Ga3AlAsBi3 in Pmm2 was studied in GGA-PBEsol (remark: without LO-TO splitting), where its highest phonon wavenumber at q = 0 (without LO–TO splitting) equals 309 cm-1.
A native Se interstitial in beta-NaFeO2-type LiInSe2 was studied in DD-RSH-CAM, where its (2+/+) defect level above the top of the valence band equals 0.79 eV, its (2+/+) defect level below the bottom of the conduction band equals 2.51 eV, its (+/0) defect level above the top of the valence band equals 0.88 eV, its (+/0) defect level below the bottom of the conduction band equals 2.43 eV, its (0/2−) defect level above the top of the valence band equals 2.99 eV and its (0/2−) defect level below the bottom of the conduction band equals 0.32 eV.
Nb4Al in No. 69 was studied in GGA-PBEsol, where its electronic DOS in a window of about ±0.2 eV centered on the Fermi energy equals 0.971 states/eV per atom.
Within r²SCAN with HSE06 band edges, Mg vacancy in Mg5Se4S in Immm (site 2a at 0 0 0, in the growth that favours it most) (remark: further charges may be stable) is found to have a formation energy ΔEf with the Fermi level at the center of the bandgap of 0.15 eV.
Rb4AuHCl2 in No. 10 was studied in r²SCAN+rVV10, where its distance to the convex hull equals 57 meV per atom, its cohesive energy equals 2.73 eV/atom, its ρ_calc equals 3.62 g cm⁻³ and its formation energy with SOC equals -1.202 eV/atom.
Within r²SCAN, HfZrCdC in No. 38 ([100], [010] shear strain component = +2.25%) is found to have an electronic DOS in a window of about ±0.2 eV centered on the Fermi energy of 0.335 states/eV per atom, a ΔE vs. the undeformed cell of 2.688 meV per atom and a shear stress σs of 2.206 GPa.
Within PBEsol0, zinc-blende SiGe in F-43m is found to have a theoretical smallest direct gap of 3.334 eV.
MnFe2Ni5 in No. 65 was studied in vdW-DF-C09, where its electronic DOS in a window of about ±0.2 eV centered on the Fermi energy equals 0.943 states/eV per atom, its spin polarization P close to the Fermi level equals -9.82 % and its highest spin moment of any atom equals 2.597 μ_B.